Computed values

| crystal | theory | remark | result |
|---|---|---|---|
| Se-Te-Ge glass (35 at.% Te and 15 at.% Ge, balance Se) | r2SCAN+rVV10 | a learned potential made the glass | average Z*(Ge) 2.54 e; average Z*(Se) -1.10 e; average Z*(Te) 0.49 e |
| SiMgON glass (35.9 at.% Si, 4.9 at.% Mg, 24.3 at.% O and 34.9 at.% N) | r2SCAN+rVV10 | a learned potential made the glass | average Z*(Mg) 2.14 e; average Z*(N) -2.26 e; average Z*(O) -1.92 e; average Z*(Si) 3.21 e |
| S-As-Te glass (19 at.% As and 8 at.% Te, balance S) | r2SCAN+rVV10 | a learned potential made the glass | average Z*(As) 1.87 e; average Z*(S) -0.63 e; average Z*(Te) 1.48 e |
| amorphous Al62Si38 oxide | r2SCAN+rVV10 | a learned potential made the glass | average Z*(Al) 2.77 e; average Z*(O) -1.73 e; average Z*(Si) 3.17 e |
| AlScON glass (35.1 at.% Al, 8.8 at.% Sc, 36.4 at.% O and 19.6 at.% N) | r2SCAN+rVV10 | a learned potential made the glass | average Z*(Al) 2.68 e; average Z*(N) -2.43 e; average Z*(O) -2.12 e; average Z*(Sc) 3.45 e |
| SiLaAlON glass (27.9 at.% Si, 8.5 at.% La, 4 at.% Al, 29.8 at.% O and 29.8 at.% N) | r2SCAN+rVV10 | a learned potential made the glass | average Z*(Al) 2.75 e; average Z*(La) 4.01 e; average Z*(N) -2.42 e; average Z*(O) -2.09 e; average Z*(Si) 3.19 e |
| amorphous Ti48La32Nb20 oxide | r2SCAN+rVV10 | a learned potential made the glass | average Z*(La) 4.48 e; average Z*(Nb) 5.90 e; average Z*(O) -2.53 e; average Z*(Ti) 4.77 e |
| HfLaSiAlON glass (23.3 at.% Hf, 9.2 at.% La, 5.6 at.% Si, 2 at.% Al, 29.9 at.% O and 29.9 at.% N) | r2SCAN+rVV10 | a learned potential made the glass | average Z*(Al) 2.85 e; average Z*(Hf) 4.57 e; average Z*(La) 4.27 e; average Z*(N) -3.10 e; average Z*(O) -2.59 e; average Z*(Si) 3.35 e |
| silicon aluminum boron oxide glass (Al/(Si+Al+B) = 0.38, B/(Si+Al+B) = 0.05) | r2SCAN+rVV10 | a learned potential made the glass | average Z*(Al) 2.66 e; average Z*(B) 2.18 e; average Z*(O) -1.64 e; average Z*(Si) 3.17 e |
| an amorphous solid of 40.0% P2O5, 20.0% Al2O3, 35.0% Na2O, 5.0% K2O by moles | r2SCAN+rVV10 | a learned potential made the glass | average Z*(Al) 2.78 e; average Z*(K) 1.20 e; average Z*(Na) 1.09 e; average Z*(O) -1.53 e; average Z*(P) 3.23 e |
| tin gallium zinc oxide glass (Ga/(Sn+Ga+Zn) = 0.19, Zn/(Sn+Ga+Zn) = 0.14) | r2SCAN+rVV10 | a learned potential made the glass | average Z*(Ga) 3.06 e; average Z*(O) -2.07 e; average Z*(Sn) 4.11 e; average Z*(Zn) 2.25 e |
| AlSiON glass (35.1 at.% Al, 8.8 at.% Si, 28.1 at.% O and 28.1 at.% N) | r2SCAN+rVV10 | a learned potential made the glass | average Z*(Al) 2.69 e; average Z*(N) -2.32 e; average Z*(O) -2.01 e; average Z*(Si) 3.06 e |
| amorphous Ge20In8Se72 | r2SCAN+rVV10 | a learned potential made the glass | average Z*(Ge) 2.43 e; average Z*(In) 2.77 e; average Z*(Se) -0.98 e |
| tantalum barium oxide glass (Ba/(Ta+Ba) = 0.4) | r2SCAN+rVV10 | a learned potential made the glass | average Z*(Ba) 2.84 e; average Z*(O) -2.19 e; average Z*(Ta) 5.05 e |
| amorphous Zr75Ba25 oxynitride with 13% N | r2SCAN+rVV10 | a learned potential made the glass | average Z*(Ba) 2.84 e; average Z*(N) -3.13 e; average Z*(O) -2.56 e; average Z*(Zr) 4.82 e |
| silicon boron oxide glass (B/(Si+B) = 0.46) | r2SCAN+rVV10 | a learned potential made the glass | average Z*(B) 2.24 e; average Z*(O) -1.56 e; average Z*(Si) 3.23 e |
| titanium bismuth oxide glass (Bi/(Ti+Bi) = 0.4) | r2SCAN+rVV10 | a learned potential made the glass | average Z*(Bi) 4.55 e; average Z*(O) -2.72 e; average Z*(Ti) 5.12 e |
| IGZO glass (Zn:In:Ga = 46:35:19) | r2SCAN+rVV10 | a learned potential made the glass | average Z*(Ga) 2.87 e; average Z*(In) 3.20 e; average Z*(O) -2.08 e; average Z*(Zn) 2.13 e |
| zirconium titanium hafnium magnesium oxide glass (Ti/(Zr+Ti+Hf+Mg) = 0.31, Hf/(Zr+Ti+Hf+Mg) = 0.11, Mg/(Zr+Ti+Hf+Mg) = 0.11) | r2SCAN+rVV10 | a learned potential made the glass | average Z*(Hf) 5.18 e; average Z*(Mg) 2.28 e; average Z*(O) -2.54 e; average Z*(Ti) 4.85 e; average Z*(Zr) 5.30 e |
| amorphous Y83Si17 oxynitride with 43% N | r2SCAN+rVV10 | a learned potential made the glass | average Z*(N) -2.94 e; average Z*(O) -2.50 e; average Z*(Si) 2.98 e; average Z*(Y) 3.61 e |
| amorphous Hf60Y16Zr16Mg8 oxide | r2SCAN+rVV10 | a learned potential made the glass | average Z*(Hf) 4.93 e; average Z*(Mg) 2.16 e; average Z*(O) -2.49 e; average Z*(Y) 3.96 e; average Z*(Zr) 5.04 e |
| silicon germanium calcium oxide glass (Ge/(Si+Ge+Ca) = 0.34, Ca/(Si+Ge+Ca) = 0.11) | r2SCAN+rVV10 | a learned potential made the glass | average Z*(Ca) 2.34 e; average Z*(Ge) 3.25 e; average Z*(O) -1.67 e; average Z*(Si) 3.25 e |
| Ti-Zr-Si-O glass (cation ratio Ti:Zr:Si = 65:27:8) | r2SCAN+rVV10 | a learned potential made the glass | average Z*(O) -2.55 e; average Z*(Si) 3.82 e; average Z*(Ti) 5.12 e; average Z*(Zr) 5.47 e |
| Te-Sb-In glass (34 at.% Sb and 11 at.% In, balance Te) | r2SCAN+rVV10 | a learned potential made the glass | average Z*(In) 3.07 e; average Z*(Sb) 2.61 e; average Z*(Te) -2.25 e |